Q: What does r2SCAN+rVV10 give for Zr2SeS3 in C2/m (at 300 K)?
A: The median mean free path of heat carriers is 69 nm, the κ-weighted median phonon speed is 3.3 km/s and the median τ_ph (heat carriers) is 26 ps.

Task: estimate the r2SCAN result for Ag2Ga2GeO6 in C2/m, monoclinic (300 K).
Answer: median mean free path of heat carriers 65 nm, κ-weighted median phonon speed 3.9 km/s and median τ_ph (heat carriers) 19 ps

Q: What does r2SCAN give for BaV2SiO8 in P-3 (at 300 K)?
A: The median mean free path of heat carriers is 3.1 nm, the κ-weighted median phonon speed is 2.6 km/s and the median τ_ph (heat carriers) is 1.2 ps.

Task: estimate the r2SCAN result for Ru2HfSi in Fm-3m (at 600 K).
Answer: median mean free path of heat carriers 12 nm, κ-weighted median phonon speed 2.4 km/s and median τ_ph (heat carriers) 4.9 ps

Q: What does r2SCAN give for D022 niobium trialuminide (300 K)?
A: The median mean free path of heat carriers is 42 nm, the κ-weighted median phonon speed is 3.9 km/s and the median τ_ph (heat carriers) is 11 ps.

Q: What does r2SCAN give for HfTi2Pt4Sb4 in I-42m, tetragonal (300 K)?
A: The median mean free path of heat carriers is 120 nm, the κ-weighted median phonon speed is 2.1 km/s and the median τ_ph (heat carriers) is 48 ps.

Task: estimate the r2SCAN result for Ca3Ga2P4 in C2/c (at 600 K).
Answer: median mean free path of heat carriers 14 nm, κ-weighted median phonon speed 3.2 km/s and median τ_ph (heat carriers) 3.9 ps

Task: estimate the r2SCAN result for Mg2ZrO4 in C2/m, monoclinic (600 K).
Answer: median mean free path of heat carriers 31 nm, κ-weighted median phonon speed 4.2 km/s and median τ_ph (heat carriers) 6.2 ps

Q: What does r2SCAN give for Ta3B4 in Immm, orthorhombic (600 K)?
A: The median mean free path of heat carriers is 52 nm, the κ-weighted median phonon speed is 3.1 km/s and the median τ_ph (heat carriers) is 17 ps.

Task: estimate the r2SCAN result for CaCuF4 in I4/mcm, tetragonal (300 K).
Answer: median mean free path of heat carriers 29 nm, κ-weighted median phonon speed 2.9 km/s and median τ_ph (heat carriers) 9.1 ps

Task: estimate the r2SCAN+U+rVV10 result for Cs3V2Cl9 in P63/mmc, hexagonal (300 K).
Answer: median mean free path of heat carriers 15 nm, κ-weighted median phonon speed 1.5 km/s and median τ_ph (heat carriers) 7.0 ps

Task: estimate the r2SCAN+U result for ScSnMoO6 in P42nm (at 300 K).
Answer: median mean free path of heat carriers 56 nm, κ-weighted median phonon speed 3.8 km/s and median τ_ph (heat carriers) 12 ps

Q: What does r2SCAN+U give for epsilon-iron oxyhydroxide in Pmn21, orthorhombic (300 K)?
A: The median mean free path of heat carriers is 32 nm, the κ-weighted median phonon speed is 4.0 km/s and the median τ_ph (heat carriers) is 6.8 ps.

Q: What does r2SCAN+U give for nickel orthotellurate in R3, rhombohedral (300 K)?
A: The median mean free path of heat carriers is 64 nm, the κ-weighted median phonon speed is 3.6 km/s and the median τ_ph (heat carriers) is 16 ps.

Q: What does r2SCAN+rVV10 give for Sr5CaS6 in C2/m, monoclinic (300 K)?
A: The median mean free path of heat carriers is 70 nm, the κ-weighted median phonon speed is 2.8 km/s and the median τ_ph (heat carriers) is 24 ps.

Q: What does r2SCAN+rVV10 give for K4CdAs2 in R-3m, rhombohedral (300 K)?
A: The median mean free path of heat carriers is 19 nm, the κ-weighted median phonon speed is 1.8 km/s and the median τ_ph (heat carriers) is 10 ps.